First-principles data

formula, space group, case, theory, strain normal to the (0001) plane [%]
rhombohedral K4CdCl6, R-3c, (0001)-plane biaxial strain: -3%, HSE, 1.830
wurtzite ZnTe, P63mc, -1.2% biaxial strain in the (0001) plane, r²SCAN, 0.683
rhombohedral TiWCSi, R3m, (0001)-plane biaxial strain: -2.4%, r²SCAN, 2.897
InGeP, P3m1, +0.75% biaxial strain in the (0001) plane, HSE, -0.286
trigonal Ca2PbCl6, P-31m, (0001)-plane biaxial strain: +0.75%, HSE06+D3, -0.774
NbGeC2, P3m1, +2% biaxial strain in the (0001) plane, r²SCAN, -1.128
In5GaSe3S3, P3m1, +1.5% biaxial strain in the (0001) plane, r2SCAN+D3(BJ), -1.137
trigonal InGa2P3, P3m1, (0001)-plane biaxial strain: +1.6%, r²SCAN, -0.764